Computed values

At the MACE-MPA-0 (machine-learned potential) level, Lu$_{2}$MgO$_{6}$Si (space group R-3) shows a volume of the conventional unit cell (hexagonal axes, Z = 3) of 314.2 Å³.
According to SevenNet-0 (machine-learned potential), YSc3Al4Ge4 (space group Cm) has a volume of the conventional unit cell of 452.8 Å³ and a number of formula units Z of 2.
At the r2SCAN meta-GGA level, Ba$_{2}$FeO$_{6}$U (space group Fm-3m) shows a volume of the conventional unit cell (40 atoms) of 586.4 Å³.
According to PET-MAD-S 1.6 (machine-learned potential), ordered Mg$_{0.5}$Zn$_{0.5}$O (space group Cmmm) has a volume of the conventional unit cell (16 atoms) of 197.1 Å³.
According to PBE+U, Cu1 Li1 Ni1 O2 (space group Pnma) has a volume of the conventional unit cell of 209.8 Å³ and a number of formula units Z of 4.
According to MACE-MPA-0 (machine-learned potential), TiGeO4 (space group I-4) has a volume of the conventional unit cell of 248.8 Å³ and a number of formula units Z of 2.
According to PET-OMat-S (machine-learned potential), AlPdPt$_{5}$Zn (space group I2$_{1}$2$_{1}$2$_{1}$) has a volume of the conventional unit cell (Z = 4) of 481.6 Å³.
At the PET-OMat-S (machine-learned potential) level, NiCo2Ge2 (space group P3m1) shows a volume of the conventional unit cell (Z = 1) of 64.95 Å³.
According to HSE06+D3, potassium cadmium trichloride (KCdCl$_{3}$) (space group Pnma) has a volume of the conventional unit cell (20 atoms) of 496.4 Å³.
At the PBE+D3(BJ) level, ordered Hf$_{0.75}$Zr$_{0.25}$S$_{2}$ (space group C2/m) shows a volume of the conventional unit cell (24 atoms) of 519.7 Å³.
According to r2SCAN meta-GGA, K2Mg2SbAs (space group Imma) has a volume of the conventional unit cell (24 atoms) of 708.2 Å³.
According to r2SCAN meta-GGA, F$_{3}$Sr (space group P2$_{1}$/m) has a volume of the conventional unit cell (8 atoms) of 111.7 Å³.
According to r2SCAN meta-GGA, AgCu4NiSn2 (space group Pm) has a volume of the conventional unit cell (8 atoms) of 116.9 Å³.
According to PET-OMat-S (machine-learned potential), Ni$_{2}$O$_{3}$Pb (space group Cmmm) (remark: doubtful: it relaxed to a cell whose proportions differ from the given one's by over 8%) has a volume of the conventional unit cell (Z = 2) of 165.2 Å³.
At the r2SCAN meta-GGA level, barium thiosilicate (Ba$_{2}$SiS$_{4}$) (space group Pnma) shows a volume of the conventional unit cell (28 atoms) of 743.1 Å³.
At the r2SCAN meta-GGA level, BaMn$_{3}$ (space group P6$_{3}$/mmc) shows a volume of the conventional unit cell of 220.5 Å³ and a number of formula units Z of 2.
At the HSEsol level, ClNbO$_{8}$Pb$_{2}$Se$_{2}$ (space group P2$_{1}$) shows a volume of the conventional unit cell of 457.2 Å³ and a number of formula units Z of 2.
According to r2SCAN meta-GGA, RbV3O8 (space group P21/m) has a volume of the conventional unit cell (24 atoms) of 332.4 Å³.
At the r2SCAN meta-GGA level, LaTaNi2Si2 (space group P-3m1) shows a volume of the conventional unit cell (6 atoms) of 102.1 Å³.
According to DFT (PBEsol), half-Heusler PdSnZr has a volume of the conventional unit cell (12 atoms) of 250.9 Å³.
According to DFT (PBEsol), AgAs$_{2}$CuIn$_{4}$Te$_{4}$ (space group C222) (remark: doubtful: it relaxed to a cell whose proportions differ from the given one's by over 8%) has a volume of the conventional unit cell (Z = 2) of 725.8 Å³.
At the r2SCAN meta-GGA level, O$_{4}$TaTi (space group P2/c) shows a volume of the conventional unit cell (12 atoms) of 134.5 Å³.
At the DFT (PBE) level, C$_{2}$SiTi (space group P6$_{3}$mc) shows a volume of the conventional unit cell of 94.61 Å³ and a number of formula units Z of 2.
At the r²SCAN+rVV10 level, AsAuSi (space group Cc) shows a volume of the conventional unit cell of 242.6 Å³ and a number of atoms in the cell of 12.
At the r2SCAN meta-GGA level, cubic SrF2 (space group Fm-3m) shows a volume of the conventional unit cell (Z = 4) of 194.2 Å³ and a volume per atom of 16.18 Å³.
At the r2SCAN meta-GGA level, AsNNb$_{2}$ (space group P6$_{3}$/mmc) shows a volume of the conventional unit cell (8 atoms) of 113.8 Å³.
According to DFT-LDA, FLiSeSr (space group P4/nmm) has a volume of the conventional unit cell (Z = 2) of 143.5 Å³ and a volume per atom of 17.93 Å³.
According to r²SCAN+rVV10, AlI$_{2}$Pd$_{4}$Pt (space group I4/mmm) has a volume of the conventional unit cell of 325.3 Å³ and a number of formula units Z of 2.
At the r2SCAN meta-GGA level, As$_{2}$CuSc (space group I4/mmm) shows a volume of the conventional unit cell (16 atoms) of 271.2 Å³.
At the DFT (PBEsol) level, CaPb$_{4}$S$_{2}$Se$_{3}$ (space group Cm) shows a volume of the conventional unit cell (20 atoms) of 536.3 Å³.
At the DFT (PBEsol) level, Mg$_{2}$Y (space group Fd-3m) shows a volume of the conventional unit cell of 607.5 Å³ and a number of formula units Z of 8.
At the SOGGA level, Pt$_{3}$W (space group I4/mmm) shows a volume of the conventional unit cell of 118.7 Å³ and a number of formula units Z of 2.